Computed values

formula  symmetry  theory  result
TaSr$_{3}$N$_{3}$  P6$_{3}$/m  r²SCAN  shear elastic modulus 21.4 GPa; Young's modulus E 57.8 GPa; Poisson's ratio (μ) 0.35; theoretical density 5.44 g cm⁻³; bulk modulus of elasticity 63.2 GPa; universal elastic anisotropy (A$_{U}$) 4.0
CrCuSbO$_{6}$  P4$_{2}$nm  r2SCAN+U  shear elastic modulus 89.0 GPa; Young's modulus E 235 GPa; Poisson's ratio (μ) 0.32; theoretical density 6.01 g cm⁻³; bulk modulus of elasticity 213 GPa; universal elastic anisotropy (A$_{U}$) 1.7
MnMgTe$_{2}$  I$\bar{4}$2d  r²SCAN  shear elastic modulus 13 GPa; Young's modulus E 35 GPa
filled skutterudite EuOs4Sb12  -  r2SCAN+rVV10  shear elastic modulus 56.3 GPa; Young's modulus E 144 GPa; Poisson's ratio (μ) 0.28; theoretical density 9.69 g cm⁻³; bulk modulus of elasticity 111 GPa; universal elastic anisotropy (A$_{U}$) 0.44